Simulation summary

r2SCAN with HSE06 band edges gives a Li-on-Zn substitution (LiZn) in Zn2SnSiN4 (Pmn2_1) (remark: further charges may be stable) a number of unpaired electrons in the 0 charge state of 1 and a number of unpaired electrons in the -1 charge state of 0.00.

DFT-LDA predicts that BaAgAuGa2 (Imm2) has an average volume per atom of 21.9 A^3/atom.

r²SCAN predicts that ZnAs (Cm) has a second-order elastic constant C11 of 127 GPa, a second-order elastic constant C12 of 58.1 GPa, a second-order elastic constant C13 of 27.3 GPa, a second-order elastic constant C22 of 143 GPa, a second-order elastic constant C23 of 20.4 GPa and a second-order elastic constant C33 of 108 GPa.

r²SCAN predicts that Au5Zn4Sn (P4/mmm) has an interband part of Im ε(ω) at a photon energy of 3 eV of 7.2 and an interband part of Im ε(ω) at a photon energy of 5 eV of 3.8.

r2SCAN+D3(BJ) gives a neutral Se-on-Te antisite defect (SeTe) in HfTiSe2Te2 (P-3m1) (periodic cell with 54 atoms) a density of states N(E) averaged over approximately E_F ± 0.4 eV of 0.437 states/eV per atom.

r²SCAN predicts that Zr6Pt16Al7 (Fm-3m) (remark: metallic, and in good metals electrons carry most of the heat) has a Pugh's ratio B/G of 2.56, a longitudinal speed of sound of 4.73 km/s, a shear wave velocity of 2.40 km/s, an average sound velocity of 2.69 km/s, a Debye temp. of 316 K and a minimum lattice contribution to the thermal conductivity of 0.83 W m⁻¹ K⁻¹.

r²SCAN predicts that Fe2Ni9Ir (P4/mmm) has a local magnetic moment on Fe of 3.19 μ_B and a local magnetic moment on Ir of 0.82 μ_B.

MACE-MPA-0 (machine-learned potential) predicts that TlPtSbO6 (P312) has an average volume per atom of 13.3 A^3/atom.

r2SCAN+rVV10 gives C20H13BrClN3O (P-1) a N 2p orbital occupancy per atom of 3.2, a DOS-weighted average of E − E_VBM over occupied N 2p states of -4.47 eV, a Br 4p orbital occupancy per atom of 5.0, a DOS-weighted average of E − E_VBM over occupied Br 4p states of -2.34 eV, a Cl 3p orbital occupancy per atom of 5.0 and a DOS-weighted average of E − E_VBM over occupied Cl 3p states of -3.50 eV.

PBEsol on HSE06 bands+SOC predicts that p-type carriers in tetragonal BaO2 (remark: At their thermal speed the carriers would travel less than 0.5 nm between collisions, so transport in bands, which the calculation assumes, doesn't hold) has an all-valley density-of-states mass m_DOS at 300 K of 4.4 m0, an effective density of states (300 K) of 23 ×10¹⁹ per cm³, a modelled thermoelectric power at 1 × 10¹⁸ carriers/cm³ and 300 K of 660 μV K⁻¹, a modeled maximum power factor at 300 K of 2.7 μW/(cm K²), a clamped-ion dielectric permittivity ε(∞) of 3.20 and an ε_s of 18.6.

r²SCAN gives HfFeRhAl (F-43m) (calculated at 600 K) a phonon frequency at 50% of cumulative κ_lat (grain size 100 nm) of 86 1/cm and a phonon frequency at 90% of cumulative κ_lat (grain size 100 nm) of 148 1/cm.

r2SCAN+rVV10 predicts that Sr2CaLaS4 (P2/m) has a reflectance at 450 nm of 11 %, a reflectance at 550 nm of 7 %, a reflectance at 633 nm of 6 % and a reflectance at 650 nm of 6 %.

r2SCAN+rVV10 shifted to the HSE06 gap predicts that CuInSnSe4 (I-4) has a refractive index extrapolated to infinite wavelength of 2.90, a clamped-ion dielectric permittivity ε(∞) of 8.41, a refractive index n (λ = 589 nm) of 3.38, a static electronic birefringence of 0.043, a refractive-index anisotropy at 589 nm of 0.208 and a threshold energy for direct absorption of 1 per micrometer of 1.29 eV.

r2SCAN+D3(BJ) gives CS2 (Cmce) (6 GPa) a minimum optical phonon frequency ω_min at the Γ point (imaginary modes negative) of 82.98 1/cm.

r²SCAN predicts that YAg2Zn (Cmcm) has an Y 4d orbital occupancy per atom of 2.3, an Y 4d-band center vs. E_F (occupied states) of -2.02 eV, an Ag 4d orbital occupancy per atom of 9.8, an Ag 4d-band center vs. E_F (occupied states) of -5.12 eV, a Zn 3d orbital occupancy per atom of 10 and a Zn 3d-band center vs. E_F (occupied states) of -7.45 eV.

GGA-PBEsol predicts that RhCuTe4 (P2/m) (-0.8% [100] uniaxial strain) has a density of states N(E) averaged over approximately E_F ± 0.2 eV of 0.442 states/eV per atom, a ΔE vs. the undeformed cell of 0.242 meV per atom and a uniaxial stress (tension positive) of -0.492 GPa.

r²SCAN predicts that KPbRhO4 (Imma) has a m_h* along c of 1.4 m0, a m*_h,b of 2.3 m0 and a hole mass along the a-axis of 5.1 m0.

r2SCAN+U predicts that Mn2VO4 (Cm) has a Weiss temperature of 62 K. Measurements on Mn2VO4 (spinel, Fd-3m) find a Curie-Weiss temperature of -310 K (asymptotic, from Néel hyperbola fit).

GGA-PBEsol gives NaCd2AlS4 (I-42m) (in the NaMg2AlS4 lattice) a minimum optical phonon frequency ω_min at the Γ point (imaginary modes negative) of 58.92 1/cm, a one-third of the trace of the high-frequency dielectric tensor of 5.173, a directionally averaged long-wavelength refractive index of 2.274 and an extraordinary minus ordinary refractive index of -0.051.

r²SCAN gives Mg3Zn2Ga3 (Cmcm) an electric field gradient (EFG) V_zz at zinc nuclei of 3.18 ×10²¹ V/m², an EFG asymmetry parameter η at the Zn site of 0.22, a magnitude of e²qQ/h at the Zn site of 9.38 MHz and a highest-frequency Zn NQR line of 2.79 MHz.

GGA-PBEsol gives CoNi4Al5 (P3m1) (under biaxial strain of -1.2% in the (0001) plane) an ε_zz (z normal to the (0001) plane) of 0.719 %.

HSE predicts that PbCdUO6 (Cmmm) has a calculated direct gap E_g^dir of 1.55 eV.

PET-MAD-S 1.6 (machine-learned potential) gives ZrNbGaC (P-6m2) (remark: without LO-TO splitting) an ω_max(Γ) of 601 1/cm.

r2SCAN+rVV10 gives a film of monoclinic Hf2Te(100) on zircon-type CaCrO4(101) (remark: this method failed a lab check: work of separation) a work of separation of 2.42 J/m2.

GGA-PBEsol gives a (11-20) slab of LaFe2Si (R-3m) (6.1-Å-thick slab) a density of states N(E) averaged over approximately E_F ± 0.2 eV of 0.946 states/eV per atom, an electron spin polarization in an energy window around E_F of -20.01 % and a largest atomic spin magnetic moment of 1.741 μ_B.

r2SCAN+rVV10 with HSE06 band edges predicts that cubic TmMg(110) on orthorhombic Zn2SnO4(001) [spinel (100)] (remark: this method failed a lab check: a barrier's change between two metals on one substrate; 4f levels left out) has an n-type barrier height of -0.10 eV and a p-type barrier height of 2.91 eV.

r²SCAN gives the (211) surface of ScAu2Al (Fm-3m) (remark: on (211), C next to Sc, H to Au and Sc) a DFT-r2SCAN reaction barrier for CH4 dissociation from the adsorbed molecular precursor of 1.36 eV, an E_a(CH4(g) dissociative adsorption, r2SCAN) of 1.005 eV, a r²SCAN co-adsorption energy of adjacent CH4 fragments of 0.57 eV and a r2SCAN TS energy for CH4 dissociation relative to the gas-phase molecule and clean surface of 1.01 eV.

r2SCAN on a learned potential's paths gives migration of the Pd vacancy in D022 VPd3 (path: the easiest) a barrier height for migration of 1.15 eV.

r2SCAN+U predicts that NaNi2P3O10 (P2_1/m) has an electric field gradient (EFG) V_zz at sodium nuclei of 2.97 ×10²¹ V/m², an EFG asymmetry parameter η at the Na site of 0.48, a magnitude of e²qQ/h at the Na site of 7.47 MHz, a highest-frequency Na NQR line of 3.88 MHz, an electric field gradient (EFG) V_zz at nickel nuclei of -0.99 ×10²¹ V/m² and an EFG asymmetry parameter η at the Ni site of 0.50.

r²SCAN predicts that CoRh5Pt6 (Immm) has a Co-projected spin moment magnitude from a calculation with spin-orbit coupling of 2.28 μ_B, a Pt-projected spin moment magnitude from a calculation with spin-orbit coupling of 0.28 μ_B and a total spin moment M_spin with spin–orbit coupling (SOC) of 6.29 μB per formula unit.

r2SCAN with HSE06 band edges predicts that a Ga-on-Ti substitution (GaTi) in Al4TiO8 (C2/m) (remark: further charges may be stable) has a number of unpaired electrons in the 0 charge state of 1 and a number of unpaired electrons in the -1 charge state of 0.00.

r2SCAN+rVV10 predicts that Ba2CaSb2 (P21/c) has a Ba 5p orbital occupancy per atom of 6.0, a DOS-weighted average of E − E_VBM over occupied Ba 5p states of -13.30 eV, a Sb 5s orbital occupancy per atom of 1.8, a DOS-weighted average of E − E_VBM over occupied Sb 5s states of -7.64 eV, a Sb 5p orbital occupancy per atom of 5.0 and a DOS-weighted average of E − E_VBM over occupied Sb 5p states of -0.76 eV.